Simulation summary

crystal & symmetry & system & functional & result \\
\hline
Ba6In2Ni & P2_1/c, monoclinic & - & r²SCAN & EFG tensor eigenvalue V_zz for Ni -1.67 ×10²¹ V/m²; (V_xx − V_yy)/V_zz at the Ni site 0.80; absolute value of eQV_zz/h at the nickel nucleus 6.54 MHz; highest NQR transition frequency for Ni 3.60 MHz; EFG tensor eigenvalue V_zz for In -5.10 ×10²¹ V/m²; (V_xx − V_yy)/V_zz at the In site 0.34 \\
F5InMg & C2/c, monoclinic & at T = 300 K & r²SCAN & 50% thermal conductivity accumulation frequency at 100 nm grain size 77 1/cm; 90% thermal conductivity accumulation frequency at 100 nm grain size 297 1/cm \\
CF2GdY & P3m1, trigonal & - & r²SCAN & C 2p electron count per atom (filled states) 3.4; occupied C 2p band center relative to the valence band maximum -0.62 eV; F 2p electron count per atom (filled states) 5.6; occupied F 2p band center relative to the valence band maximum -6.60 eV \\
HfIr4La2Si3 & P-4m2, tetragonal & - & r²SCAN & Fermi-level DOS including spin-orbit effects 0.38 per eV per atom; cohesive energy including spin-orbit coupling 6.40 eV per atom \\